Simulation summary

Y2Pt3AgSn4 (P-4m2)
functional: r²SCAN
dNN(Pt–Sn): 2.57 Å
dNN(Ag–Sn): 2.69 Å
dNN(Y–Sn): 3.34 Å

C3In3Nb2Zr4 (C2/c, no. 15)
functional: r²SCAN
dNN(Nb–C): 2.19 Å
dNN(Zr–C): 2.30 Å
shortest In–In distance: 3.10 Å

SrZrAs2 (R-3m)
functional: r2SCAN+rVV10
dNN(Zr–As): 2.77 Å
dNN(Sr–As): 3.08 Å

Ca3Pd5Zn6 (Pmmn)
functional: r²SCAN
dNN(Pd–Zn): 2.55 Å
dNN(Ca–Pd): 2.99 Å

AsCoO4 (I41md, no. 109)
functional: r2SCAN+U
dNN(As–O): 1.78 Å
dNN(Co–O): 1.86 Å

Ba2PtSi3 (Pmm2, no. 25)
functional: r²SCAN
dNN(Pt–Si): 2.37 Å
shortest Si–Si distance: 2.42 Å
dNN(Ba–Si): 3.46 Å
dNN(Ba–Pt): 3.48 Å

Rh5Ti (Cmmm, no. 65)
functional: r²SCAN
shortest Rh–Rh distance: 2.68 Å
dNN(Ti–Rh): 2.68 Å

Mn2O12Rb2S3 langbeinite
functional: r2SCAN+U
dNN(S–O): 1.47 Å
dNN(Mn–O): 2.15 Å
dNN(Rb–O): 2.96 Å

Au8CrIn2 (Immm, no. 71)
functional: r²SCAN
dNN(Cr–Au): 2.72 Å
dNN(Au–In): 2.81 Å
shortest Au–Au distance: 2.84 Å

Fe6Si5V (Immm, no. 71)
functional: r²SCAN
dNN(Fe–Si): 2.37 Å
dNN(V–Fe): 2.40 Å

Ir8NiRh2 (C2/m, no. 12)
functional: r²SCAN
shortest Ir–Ir distance: 2.66 Å
dNN(Ni–Ir): 2.68 Å
dNN(Rh–Ir): 2.68 Å

Ca3Ni7Si2 (R-3m, no. 166)
functional: r²SCAN
dNN(Ni–Si): 2.27 Å
shortest Ni–Ni distance: 2.51 Å
dNN(Ca–Si): 2.98 Å
dNN(Ca–Ni): 2.99 Å

CaNNbO2 (P21/c, no. 14)
functional: r²SCAN
dNN(Nb–N): 2.02 Å
dNN(Nb–O): 2.02 Å
dNN(Ca–O): 2.36 Å

CuPH2Se4 (P1)
functional: r²SCAN
dNN(H–Se): 1.48 Å
dNN(P–Se): 2.16 Å
dNN(Cu–Se): 2.39 Å

Co6GaY12 (Im-3, no. 204)
functional: r²SCAN
shortest Co–Co distance: 2.17 Å
dNN(Y–Co): 2.72 Å
dNN(Y–Ga): 3.44 Å

Al2Hf2Ir2MgMn (P-4m2, no. 115)
functional: r²SCAN
dNN(Ir–Al): 2.73 Å
dNN(Mn–Al): 2.73 Å
dNN(Hf–Ir): 2.74 Å
dNN(Hf–Mn): 2.74 Å
dNN(Mg–Hf): 2.77 Å